Q: What does r²SCAN+rVV10 shifted to the HSE06 gap give for orthorhombic Fr2Li2HfTe4 (C222)?
A: The refractive index n along [100] at λ = 589 nm is 2.42, the nb(589 nm) is 2.41 and the refractive index at 589 nm for light polarized along c is 2.40.

Q: What does r2SCAN give for ZnCo2Te4 (Fd-3m) (at 300 K)?
A: The phonon frequency at 50% of cumulative κ_lat (grain size 100 nm) is 54 cm⁻¹ and the phonon frequency at 90% of cumulative κ_lat (grain size 100 nm) is 117 cm⁻¹.

Task: estimate the r²SCAN+U+rVV10 result for Ca3MnBr2Cl6 (C2/m).
Answer: electron effective mass m* 0.92 m_0

Task: estimate the r²SCAN+U result for triclinic Li2PaPuCl8 (P-1).
Answer: protactinium 6d density of states at the Fermi energy per eV per protactinium atom 0.096, protactinium 5f density of states at the Fermi energy per eV per protactinium atom 1.26, plutonium 6d density of states at the Fermi energy per eV per plutonium atom 0.10, plutonium 5f density of states at the Fermi energy per eV per plutonium atom 1.55 and chlorine 3p density of states at the Fermi energy per eV per chlorine atom 0.009

Q: What does r²SCAN+rVV10 give for TbRuCu (Imma) (remark: 4f levels left out)?
A: The calculated band gap is 0.0 eV.

Task: estimate the r²SCAN with spin–orbit coupling result for C12H10Cl2N2O2 (P-1).
Answer: r²SCAN energy gap with spin-orbit interaction 3.46 eV

Q: What does time-dependent r²SCAN give for MoFe2B4 (Immm)?
A: The energy loss at the strongest EEL peak by time-dependent density functional theory is 26.0 eV.

Q: What does r2SCAN give for hexagonal RhZn5 (P-62m)?
A: The σ_abs/V for a small spherical nanoparticle in water at λ = 400–700 nm is 18 μm²/μm³ and the σ_abs/V for a small spherical nanoparticle in water at λ = 700–1350 nm is 4.0 μm²/μm³.

Task: estimate the r2SCAN result for cubic MnPtCuGa (F-43m).
Answer: Mn–Cu nearest-neighbor distance 2.62 angstrom, Pt–Cu nearest-neighbor distance 2.62 angstrom and Pt–Ga nearest-neighbor distance 2.62 angstrom

Q: What does r²SCAN+rVV10 with HSE06 band edges give for the NiAs(10-10)/GaSe(0001) (P6_3/mmc) interface (remark: this method failed a lab check: a barrier's change between two metals on one substrate)?
A: The φBn is 1.10 eV and the φBp is 0.69 eV.

Q: What does PET-MAD-S 1.6 (machine-learned potential) give for tetragonal WAu2Ag (P4/mmm)?
A: The lowest zone-centre optic mode frequency (negative when imaginary) is 65.10 cm⁻¹.

Q: What does r²SCAN+U give for orthorhombic CuNiF4 (Cmmm)?
A: The energy above the convex hull is 28 meV atom⁻¹ and the crystal density is 4.94 g cm⁻³.